r2SCAN+U gives MnNiTl2O6 [P21/m] a density-of-states mass of the electrons of 0.31 mₑ, an electrons' least distance to the next band, among the states near their edge of 0.35 eV, an electron mass in the lightest direction of 0.27 mₑ, an electron mass in the heaviest direction of 0.35 mₑ, an electrons' distance to the next band at their edge of 0.46 eV and a density-of-states mass of the holes of 5.40 mₑ.